Calculated properties

[MACE-MPA-0 (machine-learned potential)] NaKNiF4 in I4mm: unit cell volume = 206.7 Å³, number of atoms in the cell = 14
[r²SCAN] NaGeAsS in P3m1, #156: unit cell volume (Z = 1) = 94.60 Å³, volume per atom = 23.65 Å³
[r²SCAN] CsPb4As3 in P4/mmm, #123: unit cell volume = 285.8 Å³, number of formula units Z = 1
[LDA] Ag2FBr in P4/mmm, #123: unit cell volume = 72.77 Å³, number of formula units Z = 1, volume per atom = 18.19 Å³
[PET-OMAD-S (machine-learned potential)] Sr3In2Ge4 in C2/m, #12: unit cell volume = 468.3 Å³, number of formula units Z = 2, volume per atom = 26.02 Å³
[r²SCAN] Ta2Nb2Ru in I4/mmm, #139: unit cell volume = 169.7 Å³, number of formula units Z = 2
[r²SCAN+rVV10] C18H24N2O10S2 in P-1: unit cell volume = 492.2 Å³, number of atoms in the cell = 56
[PBE+U] EuLa3Pt5As8 in Amm2: unit cell volume (Z = 2) = 751.4 Å³
[PBE+D3(BJ)] TiZrS4 in P-3m1: unit cell volume = 239.3 Å³, number of formula units Z = 2
[r²SCAN+rVV10] K2LiRhCl6 in C2/m, #12: unit cell volume (Z = 2) = 469.8 Å³
[r²SCAN] Sr2NiO3 in Immm, #71: unit cell volume (12 atoms) = 169.0 Å³
[r²SCAN] Ge in C2/m: unit cell volume = 380.4 Å³, number of atoms in the cell = 16